First-principles data

formula & space group & method & result \\
\hline
PtPd3 & Cmmm, #65 & GGA-PBEsol & unit-cell volume (Z = 2) 116.9 Å³ \\
MnFe2Rh & I-4m2 & r2SCAN meta-GGA & unit cell volume (Z = 2) 103.4 Å³ \\
Na5AgAs2S8 & Pm & PET-OMAD-S (machine-learned potential) & unit-cell volume 407.0 Å³; number of atoms in the cell 16; volume per atom 25.44 Å³ \\
Sr3GaO & Pm-3m, #221 & HSEsol & volume of the unit cell (5 atoms) 131.9 Å³; volume per atom 26.39 Å³ \\
LaCo2Ge2 & I4/mmm, #139 & r2SCAN meta-GGA & volume of the conventional unit cell (Z = 2) 170.0 Å³; volume per atom 17.00 Å³ \\
La5RhGa2 & Pbam, #55 & revTPSS & unit cell volume (16 atoms) 455.8 Å³ \\
orthorhombic strontium zirconium oxide & Pnma, #62 & rev-vdW-DF2 & volume of the conventional unit cell (20 atoms) 278.2 Å³ \\
Co3PtSi4 & R3, #146 & GGA-PBEsol & unit-cell volume (hexagonal axes, 24 atoms) 275.1 Å³ \\
Ga2AlN3 & C2221 & r2SCAN meta-GGA & unit cell volume (Z = 4) 265.9 Å³ \\
NbCrAlC & P-6m2, #187 & PET-OMat-S (machine-learned potential) & unit cell volume 105.1 Å³; number of formula units Z 2 \\
D022 tantalum trialuminide & - & GGA-PBE & volume of the unit cell (8 atoms) 127.8 Å³ \\
tetrafluorosilane & F-43m, #216 & r2SCAN meta-GGA & cell volume (20 atoms) 556.2 Å³ \\
BiNbSe4 & P2/c, #13 & r²SCAN+rVV10 & cell volume (Z = 2) 322.2 Å³ \\
AlNb2MoW2 & C2/m & PET-MAD-S 1.6 (machine-learned potential) & volume of the conventional unit cell 390.9 Å³; number of atoms in the cell 24 \\
ordered In0.625Al0.375P & Cm, #8 & BEEF-vdW & conventional cell volume (32 atoms) 777.1 Å³ \\
Ca3Sc2Ti3O12 & Ia-3d & r2SCAN meta-GGA & cell volume 2034 Å³; number of atoms in the cell 160; volume per atom 12.71 Å³ \\
pyrochlore cadmium pyrotantalate & - & MACE-MPA-0+D3(BJ) (machine-learned potential) & cell volume 1148 Å³; number of formula units Z 8; volume per atom 13.05 Å³ \\
chromatite (calcium chromate(VI)) & - & PET-MAD-S 1.6 (machine-learned potential) & unit cell volume (Z = 4) 327.1 Å³ \\
SnWS4 & Cm & r²SCAN+rVV10+SOC & cell volume V 250.8 Å³; number of formula units Z 2; volume per atom 20.90 Å³ \\
C5H7CdCl2NO2 & P212121 & r²SCAN+rVV10 & unit cell volume (Z = 4) 871.9 Å³; volume per atom 12.11 Å³ \\
ordered Al1.5Ga0.5O3 & Cm, #8 & GGA-PBE & cell volume (20 atoms) 200.5 Å³; volume per atom 10.02 Å³ \\
Sc3ZnN & Cmcm, #63 & r2SCAN meta-GGA & cell volume V 340.1 Å³; number of formula units Z 4 \\
Mn2Fe2Co & R-3m & MACE-MPA-0 (machine-learned potential) & unit-cell volume (hexagonal axes, Z = 3) 167.8 Å³ \\
ordered AgAlS0.5Te1.5 & P1, #1 & SevenNet-0 (machine-learned potential) & volume of the unit cell 231.1 Å³; number of atoms in the cell 8 \\
HfNbC & Pmn21, #31 & r²SCAN+SOC & volume of the conventional unit cell (Z = 2) 91.06 Å³; volume per atom 15.18 Å³ \\
B2NP & Pmn21, #31 & GGA-PBEsol & cell volume 68.40 Å³; number of formula units Z 2 \\
HfNbCAs & P63mc & r2SCAN meta-GGA & unit cell volume (8 atoms) 119.9 Å³; volume per atom 14.99 Å³ \\
W2MoRu & Fm-3m, #225 & r2SCAN meta-GGA & unit cell volume 244.6 Å³; number of atoms in the cell 16; volume per atom 15.29 Å³ \\
AsSe2 & C2 & r²SCAN+rVV10 & volume of the conventional unit cell (Z = 8) 637.0 Å³ \\
Ni3Au2Sn2 & R-3m & r2SCAN meta-GGA & volume of the conventional unit cell (hexagonal axes) 329.7 Å³; number of atoms in the cell 21 \\
Bi2Se2Te & Cm, #8 & rev-vdW-DF2 & volume of the unit cell (10 atoms) 308.4 Å³ \\
Ta3WC4 & P2/m, #10 & SevenNet-l3i5 (machine-learned potential) & cell volume (Z = 1) 88.65 Å³ \\